Task: estimate the DFT-LDA result for CdRh2 [Fd-3m].
Answer: unit-cell volume 373.4 Å³, number of atoms in the cell 24 and volume per atom 15.56 Å³

Q: What does r²SCAN give for Ta3Ru [Cmcm]?
A: The unit-cell volume (Z = 4) is 267.3 Å³.